compound; space group; case; method; result
ordered In0.75Ga0.25P; I-42m, tetragonal; -; PET-OMat-S+D3(BJ) (machine-learned potential); bulk modulus K 69 GPa
ordered ThNBr0.25Cl0.75; I4mm, tetragonal; -; LAK; reciprocal of the direction-averaged inverse hole effective mass 1.170 m₀
CoNi2; Cmcm, orthorhombic; -; r2SCAN+SOC; spin contribution to the magnetization 1.24 T
HfZrNi2Cu2Al2; P-4m2; -; DFT (r2SCAN); "Hf 5d orbital occupancy per atom 3.4; mean energy of the filled hafnium 5d states measured from the Fermi level -2.78 eV; Zr 4d orbital occupancy per atom 3.3; mean energy of the filled zirconium 4d states measured from the Fermi level -2.59 eV; Ni 3d orbital occupancy per atom 8.8; mean energy of the filled nickel 3d states measured from the Fermi level -2.00 eV"
Y4RhCl5; C2/m, monoclinic; -; r2SCAN+rVV10; "Y 4d orbital occupancy per atom 1.8; mean energy of the filled yttrium 4d states measured from the Fermi level -3.02 eV; Rh 4d orbital occupancy per atom 8.2; mean energy of the filled rhodium 4d states measured from the Fermi level -3.15 eV; Cl 3p orbital occupancy per atom 5.4; mean energy of the filled chlorine 3p states measured from the Fermi level -6.40 eV"
LuMn2Al4; I4/mmm, tetragonal; double counting: fixed, bands: r2scan, kelvin: 600; r2SCAN+DMFT at 600 K with a fixed double counting; share of the density of states projected onto magnetic ions at the poorer gap edge in dynamical mean-field theory (0 if there is no gap or a wide band sets it) 0.00 %
ICl3; P-1; -; r2SCAN+rVV10; "density of states effective mass for electrons 1.8 m₀; effective conduction band density of states (300 K) 6.2e+19 cm⁻³; energy difference between the first and second conduction bands 0.21 eV; mh* 2.1 m₀; valence band DOS mass 2.4 m₀; effective DOS Nv (T = 300 K) 9.3e+19 cm⁻³"
Sb2Te3(0001) [R-3m] on top of C(111) [Fd-3m]; -; -; r2SCAN+rVV10; shortest interfacial contact distance 2.47 angstrom
Sr8Bi11PO38; P2, monoclinic; -; DFT (r2SCAN); ε∞ (r2SCAN) 4.37
Ag2PbOsCl8; P2/m, monoclinic; -; hybrid DFT (HSE06); computed smallest valence-to-conduction band separation at the same k-point 0.94 eV
ordered K0.5Na0.5BaBr3; R3, rhombohedral; -; DFT-PBEsol; "min. optical phonon freq. at Γ (imag. as negative) 38.47 cm^-1; mean clamped-ion dielectric constant 2.884; directionally averaged long-wavelength refractive index 1.698; ne − no -0.010"
MnFeIr2; P4/mmm; -; r2SCAN+SOC; "Mn orbital magnetic moment (spin quantization axis along c) 0.047 μ_B; Fe orbital magnetic moment (spin quantization axis along c) 0.080 μ_B; orbital moment μL of Mn for spins parallel to the a axis 0.065 μ_B"